Crystal & Space group & System & Method & Result \\
\hline
TaTi3Si2Ge2 & Pmmm & - & MS1 & D(E) averaged from about 0.2 eV below to about 0.2 eV above EF 0.532 states/eV per atom \\
Zr3Cu4Sn6 & I4/mmm & - & r2SCAN meta-GGA & intensity reflection coefficient at 450 nm 54 %; intensity reflection coefficient at 550 nm 55 %; intensity reflection coefficient at 633 nm 57 %; intensity reflection coefficient at 650 nm 57 % \\
Co2Sn3Pb & Fmm2 & under 2 GPa pressure & r2SCAN meta-GGA & d_max from Pb to its first coordination shell 3.434 Å; volume change -1.804 % \\
HfW2O8 & P-3m1 & 2D sheet, 1-layer slab & rev-vdW-DF2 & surface ionisation energy 9.13 eV \\